First-principles data

Task: estimate the r2SCAN+rVV10 result for In2BiTe [R-3m].
Answer: average QTAIM atomic volume of In 23.8 Å³, average QTAIM atomic volume of Bi 34.8 Å³ and average QTAIM atomic volume of Te 36.7 Å³

Q: What does r²SCAN give for BiGaRuO6 [P42nm]?
A: The single-axis rms displacement u_rms (Bi, 0 K) is 0.027 Å, the single-axis rms displacement u_rms (Ga, 0 K) is 0.037 Å, the single-axis rms displacement u_rms (Ru, 0 K) is 0.029 Å and the single-axis rms displacement u_rms (O, 0 K) is 0.055 Å.

Task: estimate the r2SCAN+rVV10 result for the Y3Al5O12 (110)/LuN (100) interface.
Answer: shortest film–substrate distance 1.86 Å

Task: estimate the r2SCAN+rVV10 result for amorphous Al82Si18 oxynitride with 50% N (remark: a learned potential made the glass; this method failed its lab check; its conductivities tend to be low).
Answer: kAF (T = 100 K) 0.558 W/mK, kAF (T = 150 K) 0.902 W/mK, kAF (T = 200 K) 1.17 W/mK, kAF (T = 250 K) 1.36 W/mK, kAF (T = 400 K) 1.69 W/mK and kAF (T = 500 K) 1.80 W/mK

Task: estimate the r2SCAN+rVV10 result for Ag2CuTaTe4 [P-42m].
Answer: single-axis rms displacement u_rms (Ag, 0 K) 0.048 Å, single-axis rms displacement u_rms (Cu, 0 K) 0.050 Å, single-axis rms displacement u_rms (Ta, 0 K) 0.033 Å and single-axis rms displacement u_rms (Te, 0 K) 0.041 Å

Task: estimate the r²SCAN result for La2InGaO6 [P21/c].
Answer: O 2p orbital occupancy per atom 4.9 and oxygen 2p band centre (filled states only, valence band top at zero) -1.53 eV

Q: What does r²SCAN give for Sc3Au2In3 [P-62m]?
A: The principal EFG component Vzz at the Sc site is 2.50 ×10²¹ V/m², the Sc quadrupolar asymmetry parameter ηQ is 0.74, the absolute value of eQV_zz/h at the scandium nucleus is 13.3 MHz, the frequency of the uppermost Sc NQR line is 2.69 MHz, the principal EFG component Vzz at the In site is -8.14 ×10²¹ V/m² and the In quadrupolar asymmetry parameter ηQ is 0.14.

Task: estimate the r²SCAN result for KTb(CO3)2 [C2/c].
Answer: conduction-band effective mass 3° off the bc-plane normal 0.96 m0, electron m* (∥ b) 1.0 m0 and electron m* at 3° relative to the c axis 2.8 m0

Task: estimate the r2SCAN+rVV10 shifted to the HSE06 gap result for RbRuS2 [C2/c].
Answer: calculated absorption threshold measured from the band-gap energy 0.17 eV, direct-transition absorption onset at α = 10 × 10⁴ cm⁻¹ 1.19 eV and photovoltaic efficiency limit of a 0.5 μm film from direct optical transitions 26.8 %

Task: estimate the r²SCAN result for LaZn2Ge2 [I4/mmm].
Answer: width of the photon-energy range with hyperbolic dispersion 0.00 eV and average imaginary part of the interband relative permittivity (800–2500 nm) 24

Task: estimate the r²SCAN result for Sr2Rh3Mg [R-3m].
Answer: a-axis lattice constant 5.689 Å, unit cell dimension c 12.88 Å, density 7.015 g/cm^3, average nearest-neighbor distance 2.854 Å and average distance between Sr and its 16 nearest neighbours 3.288 Å

Q: What does r2SCAN+rVV10 give for amorphous Zn36Sn30Ga29In5 oxide (remark: a learned potential made the glass)?
A: The constant-volume specific heat (harmonic approximation, 500 K) is 0.510 J/(g K) and the constant-volume specific heat (harmonic approximation, 600 K) is 0.526 J/(g K).